Calculated properties

With r²SCAN, we obtain for HfTaGe2 (P4/mmm) a cell volume of 74.87 Å³, a number of formula units Z of 1 and a volume per atom of 18.72 Å³. With r²SCAN, we obtain for Fe4RhSn (P4/mmm) a cell volume of 81.06 Å³ and a number of atoms in the cell of 6.